{"formula": "ZrSnTe3", "sg": "Pnma", "xc": "r2SCAN+rVV10", "volume of the unit cell [Å³]": 660.4, "number of formula units Z": 4}
{"formula": "Ta3W2Co3B", "sg": "P63/mcm", "xc": "PBE", "volume of the conventional unit cell (Z = 2) [Å³]": 248.2, "volume per atom [Å³]": 13.79}
{"formula": "ScGaO3", "sg": "Pnma", "xc": "HSEsol", "cell volume V [Å³]": 195.0, "number of formula units Z": 4}
{"formula": "YPd", "sg": "Pnma", "xc": "rVV10", "conventional cell volume [Å³]": 182.3, "number of formula units Z": 4, "volume per atom [Å³]": 22.79}
{"formula": "Ag2ZnSnS4", "sg": "C2", "xc": "PBEsol", "unit cell volume [Å³]": 356.4, "number of atoms in the cell": 16}
{"formula": "Rb2CO3", "sg": "P21/c", "xc": "LAK", "unit cell volume (Z = 4) [Å³]": 419.3}
{"formula": "LuCuZn2O4", "sg": "R-3m", "xc": "r2SCAN", "volume of the conventional unit cell (hexagonal axes, Z = 3) [Å³]": 312.2, "volume per atom [Å³]": 13.01}
{"formula": "Ta3MoZn2C2", "sg": "P3m1", "xc": "r2SCAN+SOC", "volume of the unit cell (Z = 1) [Å³]": 111.9}
{"formula": "ZnSiP2", "sg": "Pna21", "xc": "PBEsol", "unit cell volume (Z = 4) [Å³]": 300.1, "volume per atom [Å³]": 18.75}
{"formula": "UNi2Sn2", "sg": "I4/mmm", "xc": "r2SCAN", "unit cell volume [Å³]": 198.3, "number of formula units Z": 2}
{"formula": "LaZrIn2", "sg": "P4/mmm", "xc": "r2SCAN", "conventional cell volume (Z = 1) [Å³]": 101.6}
{"formula": "Sc3GeO", "sg": "Pm-3m", "xc": "LDA", "cell volume V [Å³]": 76.31, "number of formula units Z": 1, "volume per atom [Å³]": 15.26}
{"formula": "BaSrTa2N2Se4", "sg": "I4mm", "xc": "r2SCAN", "cell volume [Å³]": 449.4, "number of formula units Z": 2}
{"formula": "AuSiNS", "sg": "P21/c", "xc": "r2SCAN+rVV10", "unit cell volume (Z = 4) [Å³]": 269.4}
{"formula": "KSrHfBiO6", "sg": "P4/nmm", "xc": "PBEsol", "cell volume [Å³]": 283.5, "number of formula units Z": 2, "volume per atom [Å³]": 14.18}
{"formula": "W3VGeSi7", "sg": "Imm2", "xc": "SevenNet-0 (machine-learned potential)", "volume of the unit cell (24 atoms) [Å³]": 328.9}